Within r2SCAN meta-GGA, Sc3PdO (Cmcm, #63) is found to have a states at the Fermi level of 0.77 per eV per atom.